Simulation summary

1. VPt2SSe5 [P3m1], (0001)-layered antiferromagnetic order: rVV10 lattice constant a 3.709 Å, lattice constant c 16.07 Å, density 7.527 g/cm³, mean distance to the nearest neighbour 2.537 Å
2. V5Fe6Ni [Immm]: r2SCAN magnetic moment 0.56 μB per atom
3. B1 magnesium oxide: r²SCAN+D4 TO phonon at Γ 405 cm⁻¹; vs expt.: zone-centre TO phonon 400 cm⁻¹ (NaCl type, infrared reflectivity oscillator fit)
4. CsRbMgI4 [P21/m]: r²SCAN+rVV10 formation energy -1.53 eV per atom
5. Pt2RhO6 [C2/m]: r²SCAN+rVV10 nearest neighbours (Pt–O) 2.00 Å, nearest neighbours (Rh–O) 2.00 Å
6. Pb4Sn2S3Te3 [P3m1]: r2SCAN electron effective mass 0.15 electron masses
7. Rb3Bi3SnS8 [R-3m]: r²SCAN+rVV10 distance to the next valence band 0.00 eV
8. orthorhombic Mo9Se11, (010)-oriented surface, outermost layer Se, subsurface 2 Se: r2SCAN work function 5.39 eV
9. BaIn2PbO6 [R-3]: HSE06 computed smallest direct gap 3.342 eV
10. α-YSF [P4/nmm], Zr on Y's site: r²SCAN with HSE06 band edges (remark: further charges may be stable) unpaired electrons (charge +1) 0.00, unpaired electrons (charge 0) 1
11. LaIr2SnGe [Cmme], Pt substituting for Ir (5-fold site), 1 in 12: r2SCAN density of states within about 0.4 eV of the Fermi level 0.508 states/eV per atom
12. SrZn2Ga6 [P4/mmm]: r2SCAN states at the Fermi level 0.30 per eV per atom
13. V3MoSi2Ge2 [Pmm2]: PET-OMAD-S (machine-learned potential) lowest optical phonon at the zone centre (negative if imaginary) 113.2 cm⁻¹
14. Nd2USe5 [Pnma]: r²SCAN+rVV10 elastic constant (C11) 95.6 GPa, elastic constant (C12) 52.4 GPa, elastic constant (C13) 42.1 GPa, elastic constant (C22) 132 GPa, elastic constant (C23) 47.1 GPa, elastic constant (C33) 117 GPa
15. SrBr2·6H2O [P321]: r²SCAN+rVV10 and r²SCAN largest longitudinal e 0.01 C/m², largest longitudinal d 0.3 pC/N, largest shear d 3.0 pC/N, size of hydrostatic d 0.0 pC/N, largest longitudinal g 6.3 mV m/N, largest thickness coupling k2 0.0 %
16. C26H36Cd2N2Se6 [P-1]: r²SCAN+rVV10 electron effective mass 3.50 electron masses